DFT results

In4SbP3 (P-43m) / DFT-PBEsol / mean κ_lat (T = 300 K) 17.19 W/mK / orientation-averaged phonon thermal conductivity at 300 K for isotopically pure material 17.27 W/mK
GaAl2BN4 (I-42m), biaxial ε_∥ = -2%, (001) plane / PET-OMAD-S (machine-learned potential) / mean κ_lat (T = 300 K) 80.80 W/mK / κ_L perpendicular to c at 300 K 86.31 W/mK / c-axis κ_lat at 300 K 69.80 W/mK / orientation-averaged phonon thermal conductivity at 300 K for isotopically pure material 84.94 W/mK